BiCNY3 (space group P-3m1, no. 164) by DFT (r2SCAN) => unscreened Drude plasma energy 3.79 eV, lowest of the three principal unscreened plasma energies 0.32 eV, energy of the lowest plasmon mode 12.87 eV, solar absorptance at zero transmittance 50 %, T_lum (film thickness 10 nm) 42 %, spectral width of the hyperbolic regime 0.00 eV
Zr3Ru2Au intermetallic (space group P4/mmm, no. 123) by DFT (r2SCAN) => unscreened Drude plasma energy 4.40 eV, lowest of the three principal unscreened plasma energies 3.38 eV, energy of the lowest plasmon mode 12.27 eV, −Re(ε)/Im(ε) at a wavelength of 633 nm 0.01, solar absorptance at zero transmittance 42 %, T_lum (film thickness 10 nm) 26 %
Ca5La intermetallic (space group P4/mmm, no. 123) by DFT (r2SCAN) => unscreened Drude plasma energy 2.50 eV, lowest of the three principal unscreened plasma energies 2.01 eV, energy of the lowest plasmon mode 4.28 eV, spectral width of the transmission window above the plasmon 0.00 eV, −Re(ε)/Im(ε) at a wavelength of 633 nm 1.4, solar absorptance at zero transmittance 31 %
Pa3Ru2RhGa3 intermetallic (space group P-62m, no. 189) by DFT (r2SCAN) => unscreened Drude plasma energy 2.28 eV, lowest of the three principal unscreened plasma energies 1.99 eV, energy of the lowest plasmon mode 15.99 eV, solar absorptance at zero transmittance 44 %, T_lum (film thickness 10 nm) 19 %, spectral width of the hyperbolic regime 0.00 eV